DFT results

HSE06 hybrid DFT gives the Sr_i defect in tetragonal Sr3GeO5 (P4/ncc) (remark: further charges may be stable) an E(0/2+) - E_VBM of 3.20 eV and an E_CBM - E(0/2+) of 1.42 eV.

r2SCAN meta-GGA predicts that monoclinic CoSn4Bi (C2/c) has a density of states at the Fermi energy including spin-orbit interaction of 0.58 per eV per atom.

r2SCAN+U gives triclinic (H3O)K2UO2(C2O4)2(HSeO3)·H2O (P-1) a number of 3p electrons per potassium atom in filled states of 6.0, a centroid of the occupied K 3p PDOS (E_VBM = 0) of -10.95 eV, a number of 6d electrons per uranium atom in filled states of 1.7, a centroid of the occupied U 6d PDOS (E_VBM = 0) of -3.85 eV, a number of 5f electrons per uranium atom in filled states of 2.5 and a centroid of the occupied U 5f PDOS (E_VBM = 0) of -1.97 eV.

r2SCAN+rVV10 shifted to the HSE06 gap predicts that orthorhombic ZrSnS4 (Pmn2_1) has a RI at 589 nm (along a) of 3.55, a RI at 589 nm (along b) of 3.60 and a refractive index along the c axis at 589 nm of 2.83.

LAK predicts that triclinic GaFeN8 (P-1) has a theoretical band gap E_g of 0.00 eV.

r2SCAN meta-GGA gives ScPtGa (Pnma) an average interband dielectric loss factor ε″ over the 800–2500 nm band of 30.

r2SCAN with HSE06 band edges predicts that the Mg_Cu defect in orthorhombic NaCuZrS3 (Cmcm) (in the growth regime where the defect forms most readily) (remark: further charges may be stable) has an energy of defect formation with the Fermi level at the gap centre of 0.86 eV.

r2SCAN+U+rVV10 gives Mo2NCl7 (P-1) a modulus of rigidity of 6.0 GPa, a Young's modulus E of 15.5 GPa, a Poisson's ratio of 0.29, a crystallographic density D_x of 2.93 g/cm^3, a bulk modulus under hydrostatic loading of 11.5 GPa and an A_U of 1.2.

r2SCAN meta-GGA predicts that monoclinic SrY2F8 (C2) has an electron effective mass m* of 2.60 m_e.

AM05 gives orthorhombic Zn4OS3 (Pmn2_1) a theoretical minimum direct energy gap of 1.825 eV.

Boltzmann equation in r2SCAN+rVV10 gives chalcopyrite copper indium telluride a proportion of κ_L due to wave-like phonon tunnelling at room temperature (Boltzmann equation, r2SCAN) of 2.00 %, an anisotropy factor κ_lat(max)/κ_lat(min) at room temperature from the BTE with the r2SCAN meta-GGA of 1.02, a 300 K lattice thermal conductivity (LTC) in the lowest-κ direction from r2SCAN Boltzmann transport calculations of 8.02 W/mK, a mean phonon Γ/ω at room temperature (r2SCAN BTE) of 1.40 % and a mean phonon thermal conductivity κ_ph at room temperature calculated using r2SCAN with van der Waals corrections of 8.13 W/mK. In experiments on CuInTe2 (I-42d), the thermal conductivity is 4.9 W/(m K) (chalcopyrite, 300 K).

DFT (PBEsol) predicts that rhombohedral Y2CoWO6 (R-3) (ferromagnetic order) (remark: doubtful: the gap is so narrow that the bands may be crossed or inverted) has a theoretical band gap E_g of 0.12 eV.